First-principles data

With PBEsol, we obtain for alpha-quartz silicon(IV) oxide a unit cell volume (9 atoms) of 115.3 Å³.
With PBEsol, we obtain for Sc2HfZn6 (P6/mmm) a unit cell volume of 148.0 Å³ and a number of formula units Z of 1.
With rVV10, we obtain for YGaI4 (C2/m, monoclinic) a unit cell volume of 483.1 Å³ and a number of atoms in the cell of 12.
Calculations on InAl8 (I4/mmm, tetragonal) with PET-OMat-S (machine-learned potential) yield a unit cell volume of 319.4 Å³ and a number of formula units Z of 2.